Calculated properties

G0W0@r2SCAN (without spin-orbit coupling, for such light atoms) gives NaBS2O8 (space group P1, triclinic) a computed lowest direct G₀W₀ quasiparticle gap including SOC of 10.42 eV and a computed minimum direct gap minus fundamental gap from G0W0 with spin-orbit coupling of 0.21 eV.
G0W0@r2SCAN (with r2SCAN's spin-orbit coupling added) predicts that RbCl5 (space group I4/mmm, tetragonal) has a computed lowest direct G₀W₀ quasiparticle gap including SOC of 4.10 eV and a computed minimum direct gap minus fundamental gap from G0W0 with spin-orbit coupling of 0.02 eV.